crystal, space group, method, correction by diffusion Monte Carlo to the cohesive energy [eV per atom]
hexaboron monoxide, R-3m, "diffusion Monte Carlo on cohesion (with LDA's fixed nodes, against r2SCAN+rVV10)", -0.27
P3O6F3, R3m, "diffusion Monte Carlo on cohesion (with LDA's fixed nodes, against r2SCAN+rVV10)", -0.10